First-principles data

tetragonal Ac2FNTe (I-4m2) by r2SCAN+rVV10 → energy of formation -2.56 eV/atom
rhombohedral Cd7S2Te5 (R3m) by PET-MAD-S 1.6 (machine-learned potential) → energy of formation -0.61 eV/atom
rutile-type ferrous fluoride by r2SCAN+U → energy of formation -2.54 eV/atom; vs experimental value: formation enthalpy = -711.3 kJ/mol (298 K)
ZrNb5 (P-3m1) by r2SCAN+rVV10 → energy of formation 0.06 eV/atom
tetragonal Al5CrRh (P4/mmm) by r²SCAN → energy of formation -0.43 eV/atom
monoclinic AgCoInSb (P2/m) by SevenNet-0 (machine-learned potential) → energy of formation 0.12 eV/atom
monoclinic Rb3S6Sn2U (C2/m) by r2SCAN+rVV10 → energy of formation -1.26 eV/atom
monoclinic CaCu2GeS2Se2 (C2) by HSE → energy of formation -0.82 eV/atom
Pb2O(CO3) (P212121) by r²SCAN → energy of formation -1.44 eV/atom; vs experimental value: formation enthalpy = -920.5 kJ/mol (298 K)
rhombohedral Ge2NiPtTi2 (R3m) by RPA@r2SCAN → energy of formation -0.75 eV/atom
RaHgAs2O7 (P-1) by r²SCAN → energy of formation -1.64 eV/atom
rhombohedral BTe (R-3m) by r2SCAN+rVV10 → energy of formation 0.13 eV/atom
Tl2Te3O7 (P-1) by r²SCAN → energy of formation -1.04 eV/atom
ZrTa3Si2Ge2Te4 (Fmm2) by r²SCAN (remark: doubtful: it includes the strain energy of another functional's geometry) → energy of formation -0.46 eV/atom
monoclinic Pt2Se (P2_1/m) by r2SCAN+rVV10 → energy of formation -0.18 eV/atom
Sr2SeF2 (I4/mmm) by GGA-PBEsol (remark: doubtful: two programs disagree under PBEsol) → energy of formation -3.16 eV/atom
rhombohedral AlInMgO6Si (R3) by GGA-PBEsol → energy of formation -2.58 eV/atom
Cu3Ag (Pmmn) by MACE-MPA-0 (machine-learned potential) → energy of formation 0.08 eV/atom
hexagonal C6N6O3 (P6_3/m) by r2SCAN+rVV10 → energy of formation 0.07 eV/atom
monoclinic BLiO3Sr (P2_1/c) by HSEsol → energy of formation -2.80 eV/atom
h-YMO (P6_3cm) by PBE0 → energy of formation -2.89 eV/atom
orthorhombic NbS8Ta2Ti (Pmm2) by r2SCAN+rVV10 → energy of formation -1.32 eV/atom
CsAg2F6 (R-3) by r²SCAN → energy of formation -1.72 eV/atom
rhombohedral AgLaPdZn (R3m) by r²SCAN → energy of formation -0.51 eV/atom
tetragonal Fe9Ge4La (I4/mcm) by r²SCAN → energy of formation -0.18 eV/atom
V2CoPt9 (P4/mmm) by r²SCAN → energy of formation -0.40 eV/atom
monoclinic MgPt2Sn3Sr2 (Cm) by r²SCAN → energy of formation -0.81 eV/atom
orthorhombic Fe4LiP4U (Cmmm) by GGA-PBEsol → energy of formation -0.80 eV/atom
monoclinic Ge7O32RuZr8 (C2) by r²SCAN → energy of formation -2.73 eV/atom
triclinic As2Se5Zr (P-1) by r2SCAN+rVV10 → energy of formation -0.64 eV/atom
rhombohedral F6HgIr (R-3) by r²SCAN → energy of formation -1.65 eV/atom
rhombohedral GeInSe (R-3m) by r2SCAN+rVV10 → energy of formation -0.43 eV/atom